1. SrPd4As2 in Cmmm, (150) surface: r²SCAN surface energy 0.9 J/m2
2. rutile HfO2, vacant O site (Va_O): r2SCAN with HSE06 band edges (remark: further charges may be stable) emission width at 300 K (hole capture at charge +1) 0.64 eV
3. orthorhombic Ca2ZnSb2 in Cmc21: r2SCAN+rVV10 mean electron effective mass 0.30 m_e
4. antiperovskite La3PbC: r²SCAN phonon energy below which half of the resistivity at 77 K lies 8.3 meV
5. tetragonal NiPt5Bi in P4/mmm: r²SCAN electrons per atom (filled shells, Bi 6p) 3.1
6. rhombohedral Rb2Ti(BO3)2 in R-3m: r²SCAN nearest neighbours (B–O) 1.38 Å, nearest neighbours (Ti–O) 1.97 Å, nearest neighbours (Rb–O) 2.83 Å
7. trigonal Ca3ZnGe5O14 in P321: r²SCAN bulk modulus 104 GPa
8. tetragonal KGaGe in P4/nmm: r2SCAN+rVV10 formation energy -0.2 eV/atom
9. Rb3In2I5 in C2/m: r2SCAN+rVV10 nearest neighbours (In–I) 3.49 Å, nearest neighbours (Rb–I) 3.58 Å
10. monoclinic NH4HCO2 in Pc: HSE calculated least direct gap 6.46 eV, calculated band gap with spin-orbit coupling 6.39 eV
11. SrZrO3/KTaO3 interface grown on CaZrO3(001): a dielectric-dependent hybrid + spin-orbit coupling (remark: this method failed a lab check: barrier for electrons) electron barrier from the first layer into the second -1.815 eV
12. Sr2SiTe2S2 in P21/m: r2SCAN+rVV10 isochoric specific heat at 298 K 0.308 J/(g K)